famatinite-type Cu₃SbSe₄ (112), sites: 1 by RPA, on RPBE's structures → adsorption energy of OH in the RPA 0.69 eV, adsorption energy of OOH in the RPA 3.77 eV, adsorption energy of OH less that of OOH in the RPA -3.08 eV